Simulation summary

Within r²SCAN, ThTc₂Si₂ (thorium technetium silicide) (#139) is found to have a cell volume V of 177.7 Å³ and a number of formula units Z of 2.
MnFeP2S6 (C2) was studied in rev-vdW-DF2, where its volume of the unit cell (20 atoms) equals 379.6 Å³.
Within r²SCAN, SrGa₄O₇ (strontium gallium oxide) (#15) is found to have a unit cell volume (Z = 4) of 683.0 Å³.
NaLa₂TlS₄ (sodium lanthanum thallium sulfide) (#10) was studied in HSE06, where its unit cell volume equals 223.1 Å³ and its number of formula units Z equals 1.
CsGeBr3 (Pnma) was studied in PBEsol, where its volume of the unit cell (20 atoms) equals 660.8 Å³.
LiInSe2 (I41/amd) was studied in r2SCAN+rVV10, where its cell volume equals 345.9 Å³, its number of atoms in the cell equals 16 and its volume per atom equals 21.62 Å³.
B2 YMg was studied in r²SCAN, where its unit cell volume equals 55.44 Å³, its number of atoms in the cell equals 2 and its volume per atom equals 27.72 Å³.
Within N12, Cu₂InGaTe₄ (copper indium gallium telluride) (#121) is found to have a volume of the conventional unit cell of 455.3 Å³ and a number of formula units Z of 2.
Within PET-OMAD-S+D3(BJ) (machine-learned potential), MgCl2 (P63mc) is found to have a volume of the unit cell of 125.8 Å³, a number of formula units Z of 2 and a volume per atom of 20.97 Å³.
Within PBEsol, Ag2H2OSe (Pm) is found to have a unit-cell volume (6 atoms) of 87.43 Å³.
TlInZnSiTe₄ (#23) was studied in r2SCANh+SOC, where its cell volume (Z = 2) equals 493.3 Å³ and its volume per atom equals 30.83 Å³.
Li₄CuAgAu₂O₄ (#42) was studied in SevenNet-0 (machine-learned potential), where its volume of the unit cell (48 atoms) equals 630.9 Å³.
ThOS (P4/nmm) was studied in RPBE, where its unit cell volume (Z = 2) equals 109.6 Å³.
Within MACE-MPA-0 (machine-learned potential), Ti₄TaAl₅ intermetallic (#123) is found to have a volume of the conventional unit cell (Z = 1) of 162.7 Å³.
Within r²SCAN, Y₃Ni₈Pt intermetallic (#160) is found to have a unit cell volume (hexagonal axes) of 515.9 Å³, a number of atoms in the cell of 36 and a volume per atom of 14.33 Å³.
Ca₂ScC₃ (calcium scandium carbide) (#71) was studied in LDA, where its unit cell volume (Z = 2) equals 185.8 Å³.
MoAg (Cmmm) was studied in PET-OMAD-S (machine-learned potential), where its cell volume V (4 atoms) equals 62.92 Å³ and its volume per atom equals 15.73 Å³.
Mo₄O₁₁ (molybdenum oxide) (#14) was studied in r²SCAN, where its cell volume V equals 897.6 Å³ and its number of atoms in the cell equals 60.
Within vdW-DF-cx, SrTiO3 (R-3) is found to have a cell volume V (hexagonal axes, 30 atoms) of 395.3 Å³.
Ti2CoAl3 (P63/mmc) was studied in r²SCAN, where its cell volume V equals 176.7 Å³ and its number of atoms in the cell equals 12.
Within PET-OMAD-S (machine-learned potential), In3Al2P5 (I-4m2) is found to have a cell volume of 465.9 Å³ and a number of formula units Z of 2.
Within r²SCAN, Ti5Mo2N7 (P-3m1) is found to have a volume of the unit cell (Z = 1) of 134.7 Å³ and a volume per atom of 9.620 Å³.
Within r2SCANh, Mg₂Ti₃O₈ (magnesium titanium oxide) (#12) is found to have a unit-cell volume (26 atoms) of 280.0 Å³.
Within MACE-MPA-0 (machine-learned potential), Fe3Co2Ni5 (P3m1) is found to have a unit-cell volume (10 atoms) of 113.0 Å³.